Calculated properties

- InSiTe<sub>3</sub>(0001) on top of SnF<sub>3</sub>(111): r2SCAN+rVV10 W<sub>sep</sub> 0.167 J/m2, shortest interatomic distance across the interface 3.18 Å, interfacial dipole -0.438 eV
- NdOBr(001) on top of Lu<sub>2</sub>O<sub>3</sub>(110): r2SCAN+rVV10 W<sub>sep</sub> 0.33 J/m2, shortest interatomic distance across the interface 3.10 Å, interfacial dipole -0.03 eV
- Ti<sub>5</sub>Al<sub>2</sub>C<sub>3</sub>(0001) on top of AlN(0001)A: r2SCAN+rVV10 (remark: this method failed a lab check: work of separation) W<sub>sep</sub> 4.42 J/m2
- C2/c Cu6Sn5(001) on P4/mmm FePt(100): r2SCAN+rVV10 W<sub>sep</sub> 3.41 J/m2, shortest interatomic distance across the interface 2.52 Å, contact potential difference (CPD) -0.125 eV
- Ir(111) on a B-terminated aluminium diboride-structured TiB<sub>2</sub>(0001) substrate: r2SCAN+rVV10 W<sub>sep</sub> 4.80 J/m2, W<sub>ad</sub> (capped at 2γ_metal) 4.80 J/m2, Young contact angle θ<sub>Y</sub> 49 degrees, interlayer distance at the interface 1.87 Å
- TiW(111) [bcc (111)] on top of CaZn<sub>2</sub>P<sub>2</sub>(0001): r2SCAN+rVV10 (remark: this method failed a lab check: work of separation) W<sub>sep</sub> 2.90 J/m2
- cubic SrZrO<sub>3</sub>(110) on top of InP(110): r2SCAN+rVV10 W<sub>sep</sub> 1.34 J/m2, shortest interatomic distance across the interface 2.13 Å, interfacial dipole -1.46 eV
- SrMg(110) on top of GdGaO<sub>3</sub>(100): r2SCAN+rVV10 (remark: this method failed a lab check: work of separation) W<sub>sep</sub> 1.54 J/m2
- AgYTe<sub>2</sub>(001) on top of MgTe<sub>2</sub>(100): r2SCAN+rVV10 W<sub>sep</sub> 0.71 J/m2, shortest interatomic distance across the interface 2.93 Å, interfacial dipole -0.15 eV
- P6/mmm Li3N(10-10) on F-43m GaAs(110): r2SCAN+rVV10 W<sub>sep</sub> 1.27 J/m2, shortest interatomic distance across the interface 1.89 Å, interfacial dipole -1.69 eV
- TiGe<sub>2</sub>(111) on top of As<sub>2</sub>Te<sub>3</sub>(001): r2SCAN+rVV10 (remark: this method failed a lab check: work of separation) W<sub>sep</sub> 0.61 J/m2
- NiSi(001) on top of LiRhO<sub>2</sub>(0001): r2SCAN+rVV10 (remark: this method failed a lab check: work of separation) W<sub>sep</sub> 1.13 J/m2